CuHf5Sb3 (space group P63/mcm) by r²SCAN → states at the Fermi level 0.42 per eV per atom